DFT results

Ag4RhNi (space group I422) by optB86b-vdW -> volume of the unit cell (Z = 2) 196.2 Å³
FeRu2Al3 (space group Cmmm) by DFT-r2SCAN -> conventional cell volume (Z = 2) 158.2 Å³
Zr2As2Te (space group Immm) by r²SCAN+rVV10 -> cell volume 447.4 Å³, number of atoms in the cell 20, volume per atom 22.37 Å³
C49 hafnium digermanide by r²SCAN+D3(BJ) -> volume of the unit cell (Z = 4) 210.2 Å³
A15 Nb3Pt (space group Pm-3n) by r²SCAN+rVV10 -> cell volume V (Z = 2) 137.2 Å³, volume per atom 17.14 Å³
Mg2CdIr9 (space group Imm2) by DFT-r2SCAN -> conventional cell volume 351.3 Å³, number of formula units Z 2, volume per atom 14.64 Å³
SrHCl (space group P4/nmm) by DFT-PBE -> unit-cell volume (6 atoms) 119.8 Å³
Mn2Be2Al (space group I4/mmm) by DFT-r2SCAN -> conventional cell volume (Z = 2) 123.8 Å³
Sc3CuAl2 (space group P4/mmm) by HISS -> volume of the unit cell (Z = 1) 112.3 Å³
Y3MgIr8 (space group R3m) by DFT-r2SCAN -> cell volume V (hexagonal axes, Z = 3) 630.4 Å³
Al7P6Sb (space group Cm) by GFN1-xTB (tight binding) -> cell volume V (Z = 2) 611.0 Å³, volume per atom 21.82 Å³
CoNi5 (space group P2/m) by MACE-MPA-0 (machine-learned potential) -> conventional cell volume 65.65 Å³, number of atoms in the cell 6
lead(IV) sulfide (space group Pnnm) by DFT-HSE06 -> unit cell volume (Z = 2) 170.0 Å³
CaScGaC2 (space group P-4m2) by SevenNet-0 (machine-learned potential) -> unit cell volume (5 atoms) 81.57 Å³, volume per atom 16.31 Å³
La3YO6 (space group Cm) by DFT-HSE06 -> unit cell volume 312.7 Å³, number of atoms in the cell 20
CsTe2O6 (space group Fd-3m) by MACE-MPA-0 (machine-learned potential) -> volume of the conventional unit cell (72 atoms) 1179 Å³